With r²SCAN, we obtain for Sr₂Ni₅Ge₄ (Fmmm) a ħω_p (intraband, unscreened) of 3.72 eV, a minimum unscreened plasma energy over polarizations of 3.11 eV, a lowest plasmon energy ħω_pl of 14.59 eV, a −ε1/ε2 at 633 nm of 0.01, a solar absorptance of an opaque sample of 46 % and a visible light transmittance of a 10 nm film of 35 %. Calculations on HfPd₂Cu (P4/mmm) with r²SCAN yield a ħω_p (intraband, unscreened) of 4.97 eV, a minimum unscreened plasma energy over polarizations of 4.03 eV, a lowest plasmon energy ħω_pl of 11.16 eV, a solar absorptance of an opaque sample of 48 %, a visible light transmittance of a 10 nm film of 24 % and a hyperbolic window width of 0.00 eV. Calculations on Mg₂CuAl₃ (P6₃/mmc) with r²SCAN yield a ħω_p (intraband, unscreened) of 5.84 eV, a minimum unscreened plasma energy over polarizations of 4.25 eV, a lowest plasmon energy ħω_pl of 14.38 eV, a −ε1/ε2 at 633 nm of 0.72, a solar absorptance of an opaque sample of 22 % and a visible light transmittance of a 10 nm film of 13 %. Calculations on PdAuS₂ (R3̄m) with r²SCAN yield a ħω_p (intraband, unscreened) of 3.21 eV, a minimum unscreened plasma energy over polarizations of 3.10 eV, a lowest plasmon energy ħω_pl of 1.12 eV, a transparency window width above the plasmon energy of 0.00 eV, a solar absorptance of an opaque sample of 56 % and a visible light transmittance of a 10 nm film of 35 %. With r²SCAN, we obtain for ThCr2Si2-type LaNi₂As₂ a ħω_p (intraband, unscreened) of 4.18 eV, a minimum unscreened plasma energy over polarizations of 3.98 eV, a lowest plasmon energy ħω_pl of 16.08 eV, a −ε1/ε2 at 633 nm of 0.07, a solar absorptance of an opaque sample of 45 % and a visible light transmittance of a 10 nm film of 37 %. With r2SCAN+rVV10, we obtain for P2H4I3 (C2/c) a ħω_p (intraband, unscreened) of 2.61 eV, a minimum unscreened plasma energy over polarizations of 0.16 eV, a lowest plasmon energy ħω_pl of 3.89 eV, a transparency window width above the plasmon energy of 0.00 eV, a −ε1/ε2 at 633 nm of 2.0 and a solar absorptance of an opaque sample of 65 %. Calculations on Sc₂ZrAl (I4/mmm) with r²SCAN yield a ħω_p (intraband, unscreened) of 2.51 eV, a minimum unscreened plasma energy over polarizations of 2.25 eV, a lowest plasmon energy ħω_pl of 14.43 eV, a −ε1/ε2 at 633 nm of 0.00, a solar absorptance of an opaque sample of 42 % and a visible light transmittance of a 10 nm film of 21 %. With r²SCAN, we obtain for CaRhGaGe₂ (I4̄m2) a ħω_p (intraband, unscreened) of 3.97 eV, a minimum unscreened plasma energy over polarizations of 3.20 eV, a lowest plasmon energy ħω_pl of 15.31 eV, a solar absorptance of an opaque sample of 46 %, a visible light transmittance of a 10 nm film of 26 % and a hyperbolic window width of 0.00 eV. Calculations on Sr₃In₂Sn₃ (Cmcm) with r²SCAN yield a ħω_p (intraband, unscreened) of 1.91 eV, a minimum unscreened plasma energy over polarizations of 1.76 eV, a lowest plasmon energy ħω_pl of 11.51 eV, a solar absorptance of an opaque sample of 47 %, a visible light transmittance of a 10 nm film of 18 % and a hyperbolic window width of 0.00 eV. Calculations on Ba₅Al₅Pb (P6̄m2) with r²SCAN yield a ħω_p (intraband, unscreened) of 2.26 eV, a minimum unscreened plasma energy over polarizations of 2.08 eV, a lowest plasmon energy ħω_pl of 9.61 eV, a solar absorptance of an opaque sample of 49 %, a visible light transmittance of a 10 nm film of 27 % and a hyperbolic window width of 0.00 eV. Calculations on La2Fe2I (P63/mmc) with r2SCAN+rVV10 yield a ħω_p (intraband, unscreened) of 1.97 eV, a lowest plasmon energy ħω_pl of 9.34 eV, a solar absorptance of an opaque sample of 53 %, a visible light transmittance of a 10 nm film of 27 % and a mean ε2 over 800–2500 nm (interband only, no Drude term) of 16. With r²SCAN, we obtain for Mg₂NiSn (P6₃/mmc) a ħω_p (intraband, unscreened) of 4.59 eV, a minimum unscreened plasma energy over polarizations of 2.80 eV, a lowest plasmon energy ħω_pl of 13.68 eV, a solar absorptance of an opaque sample of 43 %, a visible light transmittance of a 10 nm film of 19 % and a hyperbolic window width of 0.20 eV. Calculations on Fe₂Ga₃ (P3̄m1) with r²SCAN yield a ħω_p (intraband, unscreened) of 3.82 eV, a minimum unscreened plasma energy over polarizations of 3.48 eV, a lowest plasmon energy ħω_pl of 15.01 eV, a solar absorptance of an opaque sample of 47 %, a visible light transmittance of a 10 nm film of 25 % and a hyperbolic window width of 0.00 eV. With r2SCAN+rVV10, we obtain for AgPbBr₄ (P2₁/c) a ħω_p (intraband, unscreened) of 1.79 eV, a minimum unscreened plasma energy over polarizations of 1.09 eV, a lowest plasmon energy ħω_pl of 1.77 eV, a transparency window width above the plasmon energy of 0.00 eV, a solar absorptance of an opaque sample of 79 % and a visible light transmittance of a 10 nm film of 86 %. With r²SCAN, we obtain for La2RuAu (P4/mmm) a ħω_p (intraband, unscreened) of 4.45 eV, a minimum unscreened plasma energy over polarizations of 4.25 eV, a lowest plasmon energy ħω_pl of 11.18 eV, a solar absorptance of an opaque sample of 43 %, a visible light transmittance of a 10 nm film of 20 % and a hyperbolic window width of 0.00 eV. Calculations on Ti₂VC₃ (Immm) with r²SCAN yield a ħω_p (intraband, unscreened) of 4.71 eV, a minimum unscreened plasma energy over polarizations of 4.08 eV, a lowest plasmon energy ħω_pl of 12.34 eV, a solar absorptance of an opaque sample of 49 %, a visible light transmittance of a 10 nm film of 21 % and a hyperbolic window width of 0.00 eV.